hexagonal HfN2Zr (P6_3/mmc) by r2SCAN → unit-cell volume 95.04 Å³, number of formula units Z 2
rhombohedral Bi2In5Sb3 (R3m) by PET-OMat-S (machine-learned potential) → unit-cell volume (hexagonal axes) 1141 Å³, number of atoms in the cell 30, volume per atom 38.04 Å³
CsPbBr3 (I4/mcm) by PET-OMAD-S (machine-learned potential) → unit-cell volume (20 atoms) 781.7 Å³
tetragonal CaGaRh2Si (I4mm) by PBEsol → unit-cell volume 170.6 Å³, number of atoms in the cell 10, volume per atom 17.06 Å³
Sb2S2Te (R3m) by rev-vdW-DF2 → unit-cell volume (hexagonal axes, Z = 3) 402.6 Å³
hexagonal GaN2Y3 (P6_3/mmc) by r2SCAN → unit-cell volume (12 atoms) 216.5 Å³
β-cristobalite silicon dioxide (I-42d) by PBE → unit-cell volume (Z = 4) 187.7 Å³, volume per atom 15.64 Å³
monoclinic MgNiRh6 (C2/m) by PET-OMat-S (machine-learned potential) → unit-cell volume 222.6 Å³, number of atoms in the cell 16